compound & symmetry & functional & result \\
\hline
tetragonal CaTi2Pb2 & P4/nmm, no. 129 & SevenNet-0 (machine-learned potential) & cell volume V 265.3 Å³; number of atoms in the cell 10; volume per atom 26.53 Å³ \\
trigonal NaSi2H & P3m1, no. 156 & r²SCAN+rVV10 & cell volume V (4 atoms) 68.48 Å³; volume per atom 17.12 Å³ \\
rhombohedral Zr2BiSb & R3m, no. 160 & PBEsol & cell volume V (hexagonal axes, Z = 3) 299.4 Å³ \\
wurtzite-derived Zn2PN3 & - & BEEF-vdW & cell volume V 259.9 Å³; number of formula units Z 4 \\
rhombohedral SnGeSTe & R3m, no. 160 & PET-OMAD-S (machine-learned potential) & cell volume V (hexagonal axes) 301.6 Å³; number of formula units Z 3; volume per atom 25.13 Å³ \\
orthorhombic CdMn3Si2O8 & Pmn21, no. 31 & r²SCAN+U & cell volume V (28 atoms) 337.7 Å³; volume per atom 12.06 Å³ \\
WS3 & P4/nmm & PET-MAD-S 1.6 (machine-learned potential) & cell volume V (Z = 2) 226.2 Å³; volume per atom 28.28 Å³ \\
shandite-type Rh3Pb2Se2 & - & PBEsol & cell volume V (hexagonal axes) 408.2 Å³; number of formula units Z 3 \\
monoclinic Hf2WGeO8 & P2, no. 3 & PBEsol & cell volume V 164.0 Å³; number of formula units Z 1 \\
rhombohedral HfTiNS & R3m, no. 160 & optB88-vdW & cell volume V (hexagonal axes) 160.5 Å³; number of formula units Z 3 \\
orthorhombic Sn3Si & Pmma, no. 51 & PBEsol & cell volume V (8 atoms) 246.0 Å³ \\
orthorhombic Ga3AlP4 & Amm2, no. 38 & GFN1-xTB (tight binding) & cell volume V 355.4 Å³; number of formula units Z 2; volume per atom 22.21 Å³ \\
rhombohedral Zr2Ta3C5 & R-3m, no. 166 & MACE-MPA-0 (machine-learned potential) & cell volume V (hexagonal axes) 356.4 Å³; number of atoms in the cell 30 \\
AuSnAs & P3m1 & TM & cell volume V (Z = 1) 63.39 Å³ \\
trigonal ScCo3Al2 & P-3m1, no. 164 & PBEsol & cell volume V 147.4 Å³; number of formula units Z 2; volume per atom 12.28 Å³ \\
La2ScTi & Pmm2 & LDA & cell volume V 100.1 Å³; number of formula units Z 1; volume per atom 25.02 Å³ \\